Computed values

Crystal	Symmetry	Functional	Result
Pt2CoAl3	P4/mmm	r²SCAN	cell volume 80.01 Å³; number of atoms in the cell 6
InAl3P3Sb	P3m1	PBE0	unit cell volume 190.2 Å³; number of atoms in the cell 8
Ga3AlSbP3	Pm	GFN1-xTB (tight binding)	cell volume 187.1 Å³; number of formula units Z 1
SnBr2	P-3m1	BEEF-vdW	volume of the unit cell 114.1 Å³; number of formula units Z 1